DFT results

Calculations on SiGe (R-3m) with PET-OMAD-S (machine-learned potential) yield a conventional cell volume (hexagonal axes) of 254.7 Å³, a number of formula units Z of 6 and a volume per atom of 21.23 Å³.
With LDA, we obtain for rhombohedral GeSe (R3m) a conventional cell volume (hexagonal axes, 6 atoms) of 128.4 Å³.